First-principles data

MoFe₄Rh (F4̄3m) by r2SCAN meta-GGA → nearest neighbours (Fe–Fe) 2.37 Å, nearest neighbours (Fe–Rh) 2.78 Å, nearest neighbours (Mo–Fe) 2.78 Å
La₂MgO₄ (I4/mmm), (001)-oriented surface, outermost layer O, subsurface La, from the bulk band edges by r2SCAN meta-GGA → surface electron affinity 2.0 eV
SrTe₃O₈ (P4₂/m), CB electrons by HSE06 + SOC → Seebeck coefficient at 900 K (doping 1e+18 per cm³) -689 μV/K, Seebeck coefficient at 900 K (doping 1e+19 per cm³) -491 μV/K, Seebeck coefficient at 900 K (doping 1e+20 per cm³) -296 μV/K, Seebeck coefficient at 900 K (doping 1e+21 per cm³) -125 μV/K
C₃₀H₄₈O₂ (P1̄) by r²SCAN+rVV10 → distance to the next valence band 1.03 eV
V2Pd (Fd-3m), neutral V-on-Pd antisite, 24-atom cell, V-rich by GGA-PBEsol → formation energy 0.3 eV
YCoGa (Pnma), V(Y)[0], at the Y-rich extreme by r2SCAN meta-GGA → unrelaxed formation energy 3.46 eV, change of net moment 0.9 μB
V₈C₂N (C2/m) by r2SCAN meta-GGA → interband ε2 (0.5 eV) 72, interband ε2 (0.75 eV) 58, interband ε2 (1 eV) 45, interband ε2 (1.25 eV) 36, interband ε2 (1.5 eV) 29, interband ε2 (2 eV) 27
ordered CuGaSe₀.₅S₁.₅ (C2), CB electrons by r²SCAN + SOC → Seebeck coefficient at 300 K (doping 1e+18 per cm³) -258 μV/K, Seebeck coefficient at 300 K (doping 1e+19 per cm³) -98 μV/K, Seebeck coefficient at 300 K (doping 1e+20 per cm³) -28 μV/K
Cs₂MnS₂ (Ibam) by r²SCAN+rVV10 → mean Bader basin volume (Cs) 38.0 Å³, mean Bader basin volume (Mn) 12.9 Å³, mean Bader basin volume (S) 35.1 Å³
calcium silicon nitride (I4̄2d) by r2SCAN meta-GGA → electron density of states mass 6.1 m_e, effective density of conduction states at 300 K 3.8e+20 per cm³, distance to the next conduction band 0.51 eV, hole mass 1.7 m_e, hole density of states mass 3.5 m_e, effective density of valence states at 300 K 1.7e+20 per cm³
Ag₂Zr(BO₃)₂ (C2/m) by r2SCAN meta-GGA (remark: has imaginary modes; without LO-TO splitting) → highest zone-center phonon 1274 cm⁻¹
CrRu₃ (P6₃/mmc), (202̄1)-oriented surface by r2SCAN meta-GGA → surface energy 2.8 J/m²
rubidium germanium tribromide (Pna2₁) by r²SCAN+rVV10 → electron density of states mass 0.94 m_e, effective density of conduction states at 300 K 2.3e+19 per cm³, distance to the next conduction band 0.00 eV, hole mass 0.35 m_e, hole density of states mass 0.33 m_e, effective density of valence states at 300 K 4.8e+18 per cm³
Cd₂SbAt (I4̄2d) by r²SCAN shifted to the HSE06 gap + SOC → refractive index at long wavelengths 3.00, electronic permittivity 9.01, refractive index at 589 nm 3.51, birefringence at long wavelengths 0.041, birefringence at 589 nm 0.337, onset of direct absorption at 1 per μm 0.79 eV
Al₃PTe₂ (I4/mmm) by TM → density of states within about 0.2 eV of the Fermi level 0.229 states/eV per atom
K₂TaCl₄F₂ (C2/m) by r²SCAN+rVV10 shifted to the HSE06 gap → refractive index at long wavelengths 1.70, electronic permittivity 2.89, refractive index at 589 nm 1.74, birefringence at long wavelengths 0.115, birefringence at 589 nm 0.149, onset of direct absorption at 1 per μm 2.82 eV